Simulation summary

Al2 Mn1 [I4/mmm] was studied in GGA-PBEsol, where its shear modulus equals 89 GPa and its Young's modulus equals 222 GPa.

Mo1 P3 Ta1 V1 [Cm] was studied in GGA-PBEsol, where its density of states within about 0.2 eV of the Fermi level equals 0.448 states/eV per atom, its shear modulus (Hill average) equals 132.4 GPa, its Young's modulus (Hill average) equals 328.5 GPa, its Drude plasma energy (mean over directions) equals 3.374 eV, its resistivity times mean free path, ρλ (mean over directions) equals 16.96 10⁻¹⁶ Ω m² and its Poisson's ratio (Hill average) equals 0.241.

Au1 Cu3 Sc2 [P4mm] was studied in r²SCAN, where its formation energy equals -0.4 eV/atom.

Within r²SCAN, Bi4 O11 V2 [Cm] is found to have an electron mass (at 33° from the normal to the ab plane) of 1.9 m_e, an electron mass (at 33° from a) of 3.1 m_e and an electron mass (along b) of 4.9 m_e.

Within HSE, NaLaTe2 [R-3m] is found to have a computed band gap of 2.0 eV.

Mo1 Re1 Se6 Ta1 [Cm] (+0.75% shear, axes [001] and [010]) was studied in LAK, where its computed band gap equals 0.7 eV.

Within r²SCAN, Al3 Ca6 N18 Si8 [P1] is found to have an electron density of states mass of 4.2 m_e, an effective density of conduction states at 300 K of 2.2e+20 per cm³, a distance to the next conduction band of its spin of 3.03 eV, a distance to the conduction bottom of the other spin of 3.09 eV, a hole mass of 3.5 m_e and a hole density of states mass of 3.5 m_e.

The vanadium vacancy in Ag1 Mg1 O4 V1 [Pnma] was studied in r2SCAN with HSE06 band edges (remark: further charges may be stable), where its zero phonon line (electron capture at charge -1) equals 1.99 eV, its relaxation energy (electron capture at charge -1) equals 0.44 eV, its mean phonon energy (electron capture at charge -1) equals 52 meV and its lower bound on the Huang Rhys factor (electron capture at charge -1) equals 8.4.

Within r²SCAN, Pd4 Ru1 [I4/m] is found to have a bulk modulus of 182 GPa.

Al6 Ca2 Zn1 [C2/m] was studied in GGA-PBEsol, where its lowest optical phonon at the zone centre (negative if imaginary) equals 91.38 cm⁻¹, its electron-phonon coupling constant λ equals 0.369 and its electrons' mean free path at 300 K equals 9.244 nm.

Y5Ru2Bi [I4/mcm] was studied in r²SCAN (remark: metallic, and in good metals electrons carry most of the heat), where its bulk over shear modulus equals 2.59, its longitudinal sound speed equals 3.62 km/s, its transverse sound speed equals 1.83 km/s, its mean sound speed equals 2.05 km/s, its Debye temperature equals 207 K and its minimum lattice thermal conductivity equals 0.46 W/(m K).

Within r²SCAN, Au2 Ba1 Mg5 [Immm] is found to have a volume of 25 Å³/atom.

Within r²SCAN, Ag2 Os1 Sc8 [C2/m] is found to have a colour CIELAB (L*) of 74, a colour CIELAB (a*) of -1, a colour CIELAB (b*) of 1 and a colour CIELAB (C*) of 1.

C5H5NO2 [P212121] was studied in r2SCAN+rVV10, where its energy above hull equals 174 meV/atom, its cohesive energy equals 5.06 eV/atom and its density equals 1.51 g/cm³.

The (110) surface plane of copper antimony disulphide (CuSbS2) [C2/c] (thickness t = 4.9 Å) was studied in r²SCAN (remark: doubtful: it includes the strain energy of another functional's geometry), where its surface energy equals 0.1 J/m2.

Within r²SCAN, B6 Ru1 Zr2 [Pbam] is found to have a plasma frequency of 3.18 eV, a rms Fermi velocity of 4.26 ×10⁵ m/s, a resistivity times mean free path of 21.8 ×10⁻¹⁶ Ω m², a lowest plasma frequency of 3.08 eV, a highest plasma frequency of 3.34 eV and a resistivity times mean free path along best axis of 19.7 ×10⁻¹⁶ Ω m².